| Crystal | Space group | Functional | Hole mass (at 14° from [10−1]) [m_e] | Hole mass (at 3° from b) [m_e] |
|---|---|---|---|---|
| C$_{22}$H$_{18}$N$_4$O$_2$S$_2$ | P$\bar{1}$ | r2SCAN+rVV10 | 2.2 | 13 |